First-principles data

Cl3 Cu1 in No. 12 by HSE06+D3(BJ) (remark: not the ground state) → cell volume V (16 atoms) 344.2 Å³, volume per atom 21.51 Å³
WN in Fm-3m by PBE → cell volume V 82.76 Å³, number of atoms in the cell 8
Cd1 Mg6 O8 Zn1 in No. 123 by r2SCAN → unit cell volume 160.0 Å³, number of formula units Z 1
Al1 Mg2 Ni1 in No. 194 by r2SCAN → unit-cell volume (Z = 2) 133.0 Å³